Calculated properties

* NpBr3 (space group P63/m): PBEsol+SOC (remark: other calculations of this phase find no net moment) magnetic moment per formula unit 3.70 μB
* FePt2Ni (space group Pmmm): MS-B86bl M_tot per f.u. 4.72 μ_B
* TiFeOsSi (space group F-43m): r2SCAN meta-GGA total magnetic moment 0.00 μB per formula unit
* La2PoI2 (space group P-3m1): vdW-DF-cx total spin moment 0.00 μB per formula unit
* post-perovskite Fe2O3: HSE06 hybrid DFT net moment 0.00 μB/formula unit
* CsTiI3 (space group C2/c): r2SCAN+U+rVV10 magnetic moment 0.00 μB per formula unit
* YFeB2 (space group Pnma): r2SCAN meta-GGA total spin moment per formula unit 0.00 μB
* LiScSi (space group F-43m): r2SCAN meta-GGA magnetic moment per formula unit 0.00 μB